{"formula": "Ta4Se7S", "sg": "Pm", "xc": "rev-vdW-DF2", "volume of the conventional unit cell (12 atoms) [Å³]": 257.9, "volume per atom [Å³]": 21.49}
{"formula": "intermetallic Ti2RhAl3", "sg": "P3m1", "xc": "rSCAN", "volume of the conventional unit cell (Z = 1) [Å³]": 94.97, "volume per atom [Å³]": 15.83}
{"formula": "cesium silver vanadium sulfide (Cs2AgVS4)", "sg": "Fddd", "xc": "r2SCAN+rVV10", "volume of the conventional unit cell (Z = 8) [Å³]": 1939}
{"formula": "intermetallic ScAu", "sg": "Pm-3m", "xc": "optB88-vdW", "volume of the conventional unit cell [Å³]": 39.00, "number of atoms in the cell": 2}
{"formula": "barium tantalum niobium oxide (BaTaNbO6)", "sg": "Cm", "xc": "r²SCAN", "volume of the conventional unit cell (Z = 2) [Å³]": 282.2, "volume per atom [Å³]": 15.68}
{"formula": "magnesium protactinium fluoride (MgPaF6)", "sg": "I4/m", "xc": "r²SCAN", "volume of the conventional unit cell (16 atoms) [Å³]": 285.8}
{"formula": "Ba4Zn4P2BiSbO2", "sg": "P1", "xc": "PBEsol", "remark": "doubtful: it relaxed to a cell whose proportions differ from the given one's by over 8%", "volume of the conventional unit cell (14 atoms) [Å³]": 325.9}
{"formula": "intermetallic La2Rh2Pb", "sg": "Cmmm", "xc": "r²SCAN", "volume of the conventional unit cell [Å³]": 247.1, "number of atoms in the cell": 10, "volume per atom [Å³]": 24.71}
{"formula": "intermetallic YPt2Al2", "sg": "I4/mmm", "xc": "r²SCAN", "volume of the conventional unit cell [Å³]": 184.5, "number of formula units Z": 2}
{"formula": "Mg2Hg2Se3Te", "sg": "P3m1", "xc": "LDA", "volume of the conventional unit cell (8 atoms) [Å³]": 229.2, "volume per atom [Å³]": 28.65}
{"formula": "YAgS2", "sg": "P3m1", "xc": "PBEsol", "volume of the conventional unit cell [Å³]": 89.17, "number of formula units Z": 1, "volume per atom [Å³]": 22.29}
{"formula": "yttrium indium selenide (YInSe2)", "sg": "R-3m", "xc": "PBEsol", "volume of the conventional unit cell (hexagonal axes, 12 atoms) [Å³]": 325.9}
{"formula": "CaAu2GeS2Se2", "sg": "C2", "xc": "r²SCAN", "volume of the conventional unit cell [Å³]": 410.6, "number of formula units Z": 2, "volume per atom [Å³]": 25.66}
{"formula": "BeLi2GeSe4", "sg": "Ama2", "xc": "PBEsol", "volume of the conventional unit cell (32 atoms) [Å³]": 698.7, "volume per atom [Å³]": 21.83}
{"formula": "magnesium sulfide (MgS)", "sg": "R3m", "xc": "HSE06", "volume of the conventional unit cell (hexagonal axes) [Å³]": 407.5, "number of formula units Z": 9}
{"formula": "intermetallic NbPd2Al", "sg": "P4/mmm", "xc": "SevenNet-0 (machine-learned potential)", "volume of the conventional unit cell [Å³]": 62.57, "number of atoms in the cell": 4}